When ludwigite Ni₅SnO₁₀B₂ is calculated with r²SCAN+U, the isochoric heat capacity (50 K) is 29 J/(mol K), the isochoric heat capacity (100 K) is 110 J/(mol K), the isochoric heat capacity (200 K) is 239 J/(mol K), the isochoric heat capacity (298 K) is 311 J/(mol K), the isochoric heat capacity (600 K) is 398 J/(mol K) and the isochoric heat capacity (1000 K) is 428 J/(mol K).
When orthorhombic Al₂CoLa₅ (Pbam) is calculated with DFT (r2SCAN), the energy above hull is 73 meV/atom, the cohesive energy is 4.14 eV/atom, the states at Fermi level is 0.91 per eV per atom, the unenhanced Sommerfeld coefficient is 17.20 mJ/(mol K²) and the density is 5.60 g/cm³.
We ran PBEsol+DMFT on tetragonal Fe₃B₂ (P4/mbm) (pressurized to 6 GPa) and found that its electronic heat capacity coefficient γ is 77.05 mJ/(mol K²).
When SnVS3Se (P3m1) (on the lattice of SnTaS3Se) is calculated with PBEsol+DMFT, the electronic heat capacity coefficient γ is 49.518 mJ/(mol K²).
We ran DFT (r2SCAN) on orthorhombic Ag₂Co₂La₇ (Imm2) and found that its energy above hull is 89 meV/atom, its cohesive energy is 3.93 eV/atom, its states at Fermi level is 0.99 per eV per atom, its unenhanced Sommerfeld coefficient is 25.6 mJ/(mol K²) and its density is 6.86 g/cm³.
When orthorhombic Au₆Pd₅Sc (Immm) is calculated with DFT (r2SCAN), the energy above hull is 26 meV/atom, the cohesive energy is 4.11 eV/atom, the states at Fermi level is 0.41 per eV per atom, the unenhanced Sommerfeld coefficient is 11.6 mJ/(mol K²), the density is 14.8 g/cm³ and the formation energy with spin-orbit coupling is -0.362 eV/atom.
When tetragonal Nb₂BiKO₆ (P4mm) is calculated with PBEsol+DMFT, the electronic heat capacity coefficient γ is 13.91 mJ/(mol K²).
We ran PBEsol+DMFT on cubic AlCuRhSc(110) surface (F4̄3m) (6.5 Å thick) and found that its electronic heat capacity coefficient γ is 6.452 mJ/(mol K²).
When orthorhombic ZnTi₂B₂ (Cmmm) is calculated with DFT (r2SCAN), the energy above hull is 8 meV/atom, the cohesive energy is 5.42 eV/atom, the states at Fermi level is 0.28 per eV per atom, the unenhanced Sommerfeld coefficient is 3.35 mJ/(mol K²) and the density is 5.45 g/cm³.
When tetragonal PbSnCo (P4/mbm) is calculated with PBEsol+DMFT, the electronic heat capacity coefficient γ is 6.564 mJ/(mol K²).
When tetragonal Pt₃Si (P4/mbm) is calculated with DFT (r2SCAN), the energy above hull is 134 meV/atom, the cohesive energy is 5.90 eV/atom, the states at Fermi level is 0.17 per eV per atom, the unenhanced Sommerfeld coefficient is 1.60 mJ/(mol K²), the density is 17.31 g/cm³ and the formation energy with spin-orbit coupling is -0.434 eV/atom. As measured, Pt3Si (phase not stated) has a formation enthalpy of -210.9 kJ/mol. As measured, Pt3Si (α, low-temperature, GePt3 type, C2/m) has a density of 17.56 g/cm³.
We ran DFT (r2SCAN) on cubic Laves phase Co₂Ti and found that its vibrational entropy (50 K) is 5.4 J/(mol K), its vibrational entropy (100 K) is 23.7 J/(mol K), its vibrational entropy (200 K) is 60.0 J/(mol K), its vibrational entropy (298 K) is 86.1 J/(mol K), its vibrational entropy (600 K) is 136.2 J/(mol K) and its vibrational entropy (1000 K) is 173.7 J/(mol K).
When stannite-type CdCu₂GeTe₄ is calculated with r²SCAN+rVV10, the heat capacity at constant pressure at 300 K is 194.4 J/(mol K) and the specific heat at 300 K is 0.237 J/(g K).
We ran PBEsol+DMFT on IrCo2Ga (F-43m) and found that its electronic heat capacity coefficient γ is 74.00 mJ/(mol K²).
When GaAl4P5 (I-4m2) is calculated with DFT (r2SCAN), the lowest optical phonon at the zone centre (negative if imaginary) is 90.49 cm⁻¹, the mean linear thermal expansion coefficient at 300 K is 3.190 10⁻⁶/K, the mean Grüneisen parameter at 300 K is 0.513, the heat capacity at constant pressure at 300 K is 207.1 J/(mol K) and the entropy at 298.15 K is 219.2 J/(mol K).
When TiN is calculated with r²SCAN, harmonic, the ratio of the lowest phonon gap's upper edge to its lower (1 if there is no gap) by r2SCAN is 1.68, the zero-point energy by r2SCAN is 73.2 meV per atom and the vibrational entropy at 298 K by r2SCAN is 30.4 J/(mol K). In experiments on TiN (Fm-3m), the standard entropy is 30.3 J/(mol K) (cubic, 298 K).